ZnCd2HgSe4 in Pmm2
functional: r²SCAN
electron effective mass m*: 0.07 m₀

Nb3Si in I-4, at T = 300 K
functional: r²SCAN
remark: metallic, and in good metals electrons carry most of the heat; the lattice part leaves out scattering by electrons, so may be too high
a-axis κ_ph within one 100 nm crystallite: 3.3 W/(m K)
lattice thermal conductivity along the b axis within a single 100 nm grain: 3.3 W/(m K)
phonon thermal conductivity in the c direction inside one 100 nm grain: 5.1 W/(m K)

AcPtI, ultrathin sheet
functional: r²SCAN
length of lattice vector a: 4.555 Å
separation of the outermost nuclei along the surface normal: 8.448 Å

AlB3P3As in Pm
functional: r²SCAN
volume per atom: 14.3 Å³/atom

Y4Ti2Nb2O15 in Imm2
functional: r²SCAN
electron m* (∥ a): 2.7 m₀
electron mass parallel to the b-axis: 4.3 m₀
m_e* along c: 9.1 m₀

Ga2Al2B3As7 in I-4m2
functional: r²SCAN
theoretical largest gap near E_F: 0.934 eV
theoretical E_LUMO − E_HOMO: 0.934 eV

Na2Sc2USe6 in C2/m
functional: r²SCAN+rVV10
magnitude of C_Q(Sc): 1.45 MHz
highest nuclear quadrupole resonance frequency of scandium: 0.306 MHz

La2ScAg3 in P4/mmm
functional: r²SCAN
ρλ product along the least favorable axis: 18.0 ×10⁻¹⁶ Ω m²

I4/mmm HfH2(101) on P4/mmm MnAl(101)
functional: r²SCAN+rVV10
work of separation: 2.53 J/m^2
shortest film–substrate distance: 1.89 Å
Φ(HfH2) − Φ(MnAl): -1.10 eV

BiPd2O4 in P-1, (001) facet, BiO-terminated, with O beneath
functional: r²SCAN
electron work function: 5.43 eV

BaMgGeSe4 in P2_1/m
functional: r²SCAN+rVV10
formation energy from the elements: -1.20 eV per atom

MnCo4Zn2 in Cmmm
functional: r²SCAN
bare conduction-electron plasma energy E_p: 5.69 eV
lowest plasmon energy ħω_pl: 14.43 eV
quasi-static Q_LSPR (−ε_1/ε_2) at 633 nm: 0.33
solar absorptance at zero transmittance: 35 %
daylight transmission at 10 nm thickness: 24 %
spectral width of the indefinite-permittivity range: 0.00 eV

Y2HfPt3Si4 in P-4m2, neutral hafnium interstitial (Hf_i), 30-atom host supercell
functional: r²SCAN-L
DOS near E_F (about ±0.4 eV): 0.433 states/eV per atom

Au3Zn2 in Fdd2
functional: r²SCAN
remark: metallic, and in good metals electrons carry most of the heat
Pugh's ratio B/G: 3.94
longitudinal sound velocity v_L: 3.51 km s⁻¹
transverse speed of sound: 1.53 km s⁻¹
average speed of sound: 1.73 km s⁻¹
Debye temperature (Θ_D): 203 K
glass limit of κ_lat: 0.57 W/(m K)

Mg2Ge4Te2SSe3 in Cm
functional: PBEsol
theoretical density: 5.276 g/cm3
average distance from each atom to its closest neighbor: 2.682 Å
b lattice parameter: 3.997 Å
c-axis lattice parameter: 6.982 Å
average distance between S and its 6 nearest neighbours: 2.737 Å
average distance between Te and its 6 nearest neighbours: 2.916 Å

Ni8IrS8 in Fm-3m
functional: r²SCAN
bulk elastic modulus: 138 GPa

Ag2CdGeTe2Se2 in C2
functional: HSE06
theoretical E_g: 0.80 eV

PtGe3P2 in P1
functional: r²SCAN
elastic tensor component C44: 78.7 GPa
elastic tensor component C55: 104 GPa
elastic tensor component C66: 96.0 GPa
elastic tensor component C14: 9.7 GPa
elastic tensor component C15: 2.6 GPa
elastic tensor component C16: -11.0 GPa

MgTaV2O6 in P1
functional: r²SCAN+U
energy above hull (E_hull): 32 meV per atom
theoretical density: 6.21 g/cm3
spin-orbit-corrected formation energy per atom: -2.805 eV per atom

Ba3Pu4O12 in C2/m
functional: r²SCAN+U
volume per atom: 17.2 Å³/atom

TlHgRuCl6 in C2
functional: r²SCAN+rVV10
depth of the other spin channel's band edge below the valence band maximum: 0.34 eV
energy of the other spin channel's band edge above the conduction band minimum: 1.15 eV

C10H6CaN4O4 in I4_1/amd, electron transport
functional: HSE06+SOC
peak thermoelectric power factor per relaxation time at 300 K: 9.1 ×10¹⁰ W/(m K² s)
peak thermoelectric power factor per relaxation time at 600 K: 12 ×10¹⁰ W/(m K² s)
peak thermoelectric power factor per relaxation time at 900 K: 13 ×10¹⁰ W/(m K² s)

ZrNiAl2 in R-3m
functional: r²SCAN
nearest-neighbour Ni–Al distance: 2.43 Å
nearest-neighbour Zr–Al distance: 2.97 Å
nearest-neighbour Zr–Ni distance: 3.01 Å

CeMg2Si2-type BaPd2As2
functional: r²SCAN
formation energy from the elements: -0.85 eV per atom

B8 BaO
functional: PBEsol
C33: 172.2 GPa
C44: 25.25 GPa
isotropic Poisson ratio (VRH): 0.326
aggregate compressional wave velocity V_P: 4.266 km s⁻¹
S-wave velocity of the polycrystalline material: 2.166 km s⁻¹
Debye temperature from elastic wave velocities: 266.9 K
measured: BaO (rock salt, Fm-3m): Poisson's ratio 0.256 (single crystal, 298 K, Hill average from single-crystal constants, ultrasonic pulse), longitudinal speed of sound 4.489 km/s (280 K, adiabatic, Hill average of single-crystal constants, ultrasonic pulse), transverse speed of sound 2.43 km/s (298 K, adiabatic, Hill average of single-crystal constants, ultrasonic pulse), Debye temperature 291.6 K (298 K, from elastic constants, Hill average of single-crystal constants)

PdSnSb2 in Cmmm
functional: HSE06
theoretical E_g: 0.00 eV

Pr3Si2O8Cl in C2/c, at 600 K
functional: r²SCAN
size of cubic forces relative to harmonic forces in per cent for classical thermal motion: 20
four-phonon percentage of the total scattering rate of heat-carrying phonons: 21
percentage of κ_lat carried by phonon coherences: 45

Rb3AcNp2Te6 in C2/m
functional: r²SCAN+rVV10 shifted to the HSE06 gap
refractive index at 589 nm for light polarized nearly perpendicular to the ab plane: 2.43
refractive index n at 5° from [100] (λ = 589 nm): 2.76
refractive index for 589 nm light polarised parallel to the b-axis: 3.11

Cs2PuCl6 in P-3m1
functional: r²SCAN+rVV10
ab-plane effective electron mass: 25 m₀

BiAl2BO6 in C2/c
functional: r²SCAN shifted to the HSE06 gap
refractive index (589 nm, nearly ⊥ bc plane): 1.91
refractive index for 589 nm light polarised parallel to the b-axis: 1.96
principal refractive index at 589 nm (axis inclined 4° to c): 1.99

Rb6Zn4Sn5S17 in I-4m2
functional: r²SCAN+rVV10
theoretical minimum vertical band gap in the presence of SOC: 2.03 eV

Zn2PN3 in Cmc21, holes
functional: HSE06+SOC
Seebeck coefficient α for a doping density of 1e+18/cm³ at 900 K: 774 uV/K
Seebeck coefficient α for a doping density of 1e+19/cm³ at 900 K: 576 uV/K
Seebeck coefficient α for a doping density of 1e+20/cm³ at 900 K: 381 uV/K
Seebeck coefficient α for a doping density of 1e+21/cm³ at 900 K: 199 uV/K